First-principles data

CaNpO2(SeO3)2 (space group P-1) | r²SCAN | mean electron mass 23.00 m_e
rhombohedral intermetallic Sc4NiRh2Zn (space group R-3m, no. 166) | r²SCAN | unscreened plasma energy of free electrons 4.94 eV | least unscreened plasma energy over polarisations 4.81 eV | lowest plasmon 13.25 eV | plasmonic quality −ε1/ε2 at 633 nm 0.33 | sunlight absorbed by an opaque piece 40 % | daylight through a 10 nm film 49 %
Tl2PuSe3 (space group C2/m) | r²SCAN+rVV10 | electrons per atom (filled shells, Tl 6s) 1.9 | band centre from the valence band top (filled shells, Tl 6s) -4.28 eV | electrons per atom (filled shells, Tl 6p) 1.0 | electrons per atom (filled shells, Pu 6d) 2.3 | electrons per atom (filled shells, Pu 5f) 5.1 | band centre from the valence band top (filled shells, Pu 5f) -1.55 eV
rhombohedral iron rhodium fluoride FeRhF6 (space group R-3, no. 148) | r²SCAN+U (remark: without LO-TO splitting) | top optical phonon 604 cm-1
trigonal yttrium platinum chromium oxide YPtCrO6 (space group P-31c, no. 163) | r²SCAN | electrons per atom (filled shells, Y 4d) 1.0 | band centre from the Fermi level (filled shells, Y 4d) -3.99 eV | electrons per atom (filled shells, Pt 5d) 7.4 | band centre from the Fermi level (filled shells, Pt 5d) -4.34 eV | electrons per atom (filled shells, Cr 3d) 3.9 | band centre from the Fermi level (filled shells, Cr 3d) -3.64 eV
cubic cobalt boride Co23B6 (space group Fm-3m, no. 225) | GGA-PBEsol | electron phonon coupling lambda (carriers by spin, minority) 0.55 | transport electron phonon coupling (carriers by spin, minority) 0.60
hexagonal AlI3O9 (space group P6_3, no. 173) | r²SCAN | quadrupole coupling size (I) 938 MHz | highest NQR line (I) 278 MHz
monoclinic lanthanum yttrium arsenide LaY4As5 (space group C2/m, no. 12) | r²SCAN+rVV10 | states at the Fermi level 0.073 per eV per atom
tetragonal intermetallic Sc2Pd2Au (space group P4/mbm, no. 127) | r²SCAN | nearest neighbours (Sc–Pd) 2.65 Å | nearest neighbours (Pd–Au) 2.88 Å
monoclinic Ag2BaSe2SiTe2 (space group C2, no. 5) | r²SCAN+SOC (remark: The undoped crystal's own electrons and holes change the coefficient by 10 μV/K or more up to 10¹⁸ per cm³ at 600 K and up to 10¹⁹ at 900 K, and the second set's often at heavier doping and lower temperature too. Those values hang on the gap, and on giving electrons and holes the same relaxation time. r2SCAN usually makes a gap too narrow. HSE06 gives these bands a gap of 0.93 eV) | undoped conductivity over relaxation time (best conducting, 300 K) 4.4e-05 ×10¹⁸ per Ω m s | undoped conductivity over relaxation time (best conducting, 600 K) 0.020 ×10¹⁸ per Ω m s | undoped conductivity over relaxation time (best conducting, 900 K) 0.20 ×10¹⁸ per Ω m s | undoped conductivity over relaxation time (second, 300 K) 3.1e-05 ×10¹⁸ per Ω m s | undoped conductivity over relaxation time (second, 600 K) 0.014 ×10¹⁸ per Ω m s | undoped conductivity over relaxation time (second, 900 K) 0.14 ×10¹⁸ per Ω m s
rhombohedral strontium tin arsenide SrSn2As2 (space group R-3m, no. 166), free holes | r²SCAN+SOC (remark: The undoped crystal's own electrons and holes change the coefficient by 10 μV/K or more up to 10¹⁹ per cm³ at 300 K, up to 10²⁰ at 600 K and up to 10²⁰ at 900 K, and the second set's often at heavier doping and lower temperature too. Those values, of which some even have their sign reversed, hang on the gap, and on giving electrons and holes the same relaxation time. r2SCAN usually makes a gap too narrow. HSE06 gives these bands a gap of 0.03 eV) | highest power factor over relaxation time (with a coefficient of at least 100 microvolt per K, 300 K) 4.7 ×10¹⁰ W/(m K² s) | highest power factor over relaxation time (with a coefficient of at least 100 microvolt per K, 900 K) 24 ×10¹⁰ W/(m K² s)
Si2N2O (space group Cmc21), Ca migration by the interstitial mechanism, orthorhombic, charge +2 | r²SCAN | migration barrier (along [0 0 1]) 1.03 eV
orthorhombic CS2Y4 (space group Cmmm, no. 65) | r²SCAN | calculated band gap 0.00 eV
monoclinic thallium lanthanum holmium sulfide Tl3La2HoS6 (space group C2/m, no. 12) | HSE06 (remark: 4f levels left out) | calculated band gap 2.31 eV
β-Si2Sr (space group I4_1/amd, no. 141) | PET-OMat-S (machine-learned potential) (remark: without LO-TO splitting) | top optical phonon 416 cm-1
monoclinic ordered Sr0.5Ca0.5YTe2 (space group P2/m, no. 10) | HSE06 | calculated band gap 0.00 eV
Cd2AuGaTe4 (space group I-42m), temperature: 600, bands: hse06, carriers: holes, doping: 19 | r²SCAN's bands fitted to HSE06's (with spin-orbit coupling) | band gap of the bands used, in HSE06 with spin-orbit coupling 0.68 eV
orthorhombic intermetallic MgPtSn (space group Pnma, no. 62) | r²SCAN | states at the Fermi level 0.25 per eV per atom
tetragonal Al2AsBP2 (space group I-4m2, no. 119) | TASK | mean electron mass 0.34 m_e
P-62m TaN(11-20) on Pnma InSbS3(001) | r²SCAN+rVV10 | shortest distance across 2.24 Å
orthorhombic Ge3Ru2 | r²SCAN | isochoric specific heat at 298 K 0.274 J/(g K)
orthorhombic CuPSe (space group Pnma, no. 62) | r²SCAN+SOC (remark: The undoped crystal's own electrons and holes change the coefficient by 10 μV/K or more up to 10²¹ per cm³ at 300 K, up to 10²¹ at 600 K and up to 10²¹ at 900 K, and the second set's often at heavier doping and lower temperature too. Those values, of which some even have their sign reversed, hang on the overlap, and on giving electrons and holes the same relaxation time. r2SCAN can close a real gap) | undoped conductivity over relaxation time (a, 300 K) 26 ×10¹⁸ per Ω m s | undoped conductivity over relaxation time (a, 600 K) 28 ×10¹⁸ per Ω m s | undoped conductivity over relaxation time (a, 900 K) 30 ×10¹⁸ per Ω m s | undoped conductivity over relaxation time (b, 300 K) 83 ×10¹⁸ per Ω m s | undoped conductivity over relaxation time (b, 600 K) 98 ×10¹⁸ per Ω m s | undoped conductivity over relaxation time (b, 900 K) 120 ×10¹⁸ per Ω m s
monoclinic B4Ba5F2O12Zn2 (space group C2/c, no. 15) | r²SCAN | electrons per atom (filled shells, Ba 5p) 5.9 | band centre from the valence band top (filled shells, Ba 5p) -10.81 eV | electrons per atom (filled shells, Zn 3d) 9.9 | band centre from the valence band top (filled shells, Zn 3d) -4.46 eV | electrons per atom (filled shells, B 2p) 1.1 | band centre from the valence band top (filled shells, B 2p) -4.28 eV
P2/c MgWO4(010) on P2/c NiWO4(010) | r²SCAN+rVV10 | work of separation 1.39 J/m² | shortest distance across 2.21 Å | interface dipole -0.453 eV